Simulation summary

quartz-type BPO4 (P3121) | r2SCAN (remark: signs depend on the cell's orientation) | ions' part of the Pockels coefficient (r11) -0.06 pm/V | ions' part of the Pockels coefficient (r41) -0.08 pm/V